DFT results

FeTa2O6 (P42/mnm); r2SCAN+U, with HSE06's ε∞; highest zone-centre vibrational frequency including the LO shift 890 cm⁻¹; static birefringence Δn(0) 0.31
trirutile Cr2WO6; r2SCAN+U, with HSE06's ε∞; highest zone-centre vibrational frequency including the LO shift 861 cm⁻¹; static birefringence Δn(0) 0.324
Gd2O2Te (I4/mmm, #139); r2SCAN, with HSE06's ε∞; highest zone-centre vibrational frequency including the LO shift 549 cm⁻¹; static birefringence Δn(0) 1.37
Gd9Ti6NbO28 (Pm, #6); r2SCAN, with HSE06's ε∞; highest zone-centre vibrational frequency including the LO shift 806 cm⁻¹; highest principal index of refraction 2.20
CaNi(CO3)2 (R-3, #148); r2SCAN+U, with HSE06's ε∞; highest zone-centre vibrational frequency including the LO shift 1574 cm⁻¹